Compound	Symmetry	Case	Theory	Remark	Result
cubic bismuth palladium selenide (BiPdSe)	P213	-	r²SCAN	-	energy of formation -0.4 eV/atom
Tl2MnCrBr6	I4/m	-	r²SCAN+U+rVV10 shifted to the HSE06 gap	-	onset of direct absorption at 1 per μm 3.88 eV; computed onset above band gap 1.16 eV; onset of direct absorption at 10 per μm 4.11 eV; direct absorption at 589 nm 0.00 per μm; efficiency of an ideal solar cell 0.5 μm thick by direct absorption 0.9 %
monoclinic Cs2Pt(CO3)2	C2/m	-	r²SCAN	-	electron density of states mass 5.4 m_e; effective density of conduction states at 300 K 3.2e+20 per cm³; distance to the next conduction band 2.91 eV; hole mass 3.3 m_e; hole density of states mass 12 m_e; effective density of valence states at 300 K 9.9e+20 per cm³
tetragonal Ca-La-Zn compound Ca2LaZn3	P4/mmm	(110) slab, 10.2 Å film	BEEF-vdW	doubtful: it includes the strain energy of another functional's geometry	surface energy 0.7 J/m2
orthorhombic Ba-Pd-Au compound Ba2PdAu3	Pmm2	-	r²SCAN	-	colour CIELAB (L*) 69; colour CIELAB (a*) 1; colour CIELAB (b*) 2; colour CIELAB (C*) 3
Rb2KScBr6	P21/c	-	r²SCAN+rVV10	-	distance to the next valence band 0.00 eV
palmierite-type strontium orthovanadate	-	holes	HSE06+SOC	-	Seebeck coefficient at 900 K (doping 1e+18 per cm³) 845 μV/K; Seebeck coefficient at 900 K (doping 1e+19 per cm³) 647 μV/K; Seebeck coefficient at 900 K (doping 1e+20 per cm³) 448 μV/K; Seebeck coefficient at 900 K (doping 1e+21 per cm³) 250 μV/K
monoclinic strontium gold oxide (SrAuO2)	C2/m	-	r²SCAN	without LO-TO splitting	top optical phonon 588 cm-1